[PBEsol] post-perovskite magnesium metagermanate: unit-cell volume = 183.3 Å³, number of formula units Z = 4
[SevenNet-0 (machine-learned potential)] CdCuAl4O8 (space group No. 216): cell volume (56 atoms) = 579.1 Å³
[r²SCAN+SOC] MgYZn2Ga (space group No. 119): unit-cell volume (10 atoms) = 191.3 Å³, volume per atom = 19.13 Å³
[r2SCAN] Lu3ScO6 (space group No. 12): volume of the unit cell = 291.4 Å³, number of formula units Z = 2, volume per atom = 14.57 Å³
[PET-OMat-S (machine-learned potential)] KCdSb (space group No. 129): unit cell volume (6 atoms) = 199.9 Å³
[r2SCAN] Pd9In2Te (space group No. 123): conventional cell volume = 194.2 Å³, number of formula units Z = 1, volume per atom = 16.18 Å³
[optB88-vdW] K2SrTa2O7 (space group No. 139): unit cell volume = 349.1 Å³, number of formula units Z = 2
[PBEsol] CuAu-I ordered InGaAs2 (space group P-4m2): conventional cell volume (4 atoms) = 101.5 Å³
[PBE] Ca2ZrSnO6 (space group No. 123): cell volume (Z = 1) = 138.2 Å³, volume per atom = 13.82 Å³
[optB88-vdW] Sr2AlNbO6 (space group Fm-3m): unit cell volume = 484.6 Å³, number of formula units Z = 4
[r²SCAN+rVV10] MoTe2 (molybdenum ditelluride) (space group No. 186): conventional cell volume = 312.9 Å³, number of atoms in the cell = 12
[r²SCAN+U] RbFeTeO6 (space group No. 149): cell volume V = 141.3 Å³, number of atoms in the cell = 9, volume per atom = 15.70 Å³
[r2SCAN] Y2TlC (space group No. 194): unit cell volume = 184.0 Å³, number of atoms in the cell = 8
[r²SCAN+rVV10] Y3Ru2Ge3 (space group No. 63): cell volume (32 atoms) = 636.2 Å³, volume per atom = 19.88 Å³
[r2SCAN] Sr2La8TiSi5O26 (space group No. 1): cell volume V (42 atoms) = 599.8 Å³, volume per atom = 14.28 Å³
[HSE06] SrMg(CO3)2 (space group R32): cell volume (hexagonal axes) = 350.4 Å³, number of formula units Z = 3